Computed values

We ran r2SCAN+rVV10 on RbAmPo2 in R-3m and found that its cell volume (hexagonal axes) is 494.3 Å³ and its number of atoms in the cell is 12.

When HfGe2O6 in P42/mnm is calculated with r2SCAN, the conventional cell volume is 187.6 Å³ and the number of formula units Z is 2.

When tetragonal CsHI2 in I4/mcm is calculated with r2SCAN, the cell volume V (Z = 4) is 686.6 Å³.

When orthorhombic Hf3BN2 in Immm is calculated with HSE03, the volume of the unit cell (12 atoms) is 148.3 Å³.

When rhombohedral Zn3Al5Re4O11N5 in R3m is calculated with r2SCAN, the unit-cell volume (hexagonal axes) is 852.6 Å³, the number of atoms in the cell is 84 and the volume per atom is 10.15 Å³.

When monoclinic HfTa2Nb2 in C2/m is calculated with r2SCAN, the unit cell volume is 188.0 Å³, the number of atoms in the cell is 10 and the volume per atom is 18.80 Å³.

We ran SevenNet-0 (machine-learned potential) on rhombohedral Sc2RuBiO6 in R3 and found that its cell volume V (hexagonal axes) is 381.4 Å³ and its number of formula units Z is 3.

When triclinic Li3Bi(C6H4O3N)4·4H2O in P1 is calculated with r2SCAN+D4, the cell volume is 706.3 Å³, the number of formula units Z is 1 and the volume per atom is 9.810 Å³.

We ran r2SCAN on tetragonal Ba2TaTiO6 in P4/mmm and found that its unit cell volume is 133.3 Å³, its number of formula units Z is 1 and its volume per atom is 13.33 Å³.

When K3SbTe4 in I-43m is calculated with SCAN+rVV10, the unit cell volume is 602.0 Å³ and the number of formula units Z is 2.

When YHfSnN3 in P1 is calculated with r2SCAN+rVV10, the cell volume is 1204 Å³ and the number of atoms in the cell is 72.

We ran r2SCAN on rhombohedral PbHfS3 in R3m and found that its unit-cell volume (hexagonal axes, Z = 3) is 379.8 Å³.